We ran G0W0 from HSE06 on In3MoO6 [R3] (start: HSE06) and found that its G₀W₀(HSE06) fundamental gap is 1.61 eV, its spin-conserving E_g^dir (G0W0/HSE06) is 1.65 eV, its exchange splitting of the conduction band minimum from G0W0 on top of HSE06 is 0.00 eV and its VBM spin splitting (G0W0, HSE06 starting point) is 0.00 eV.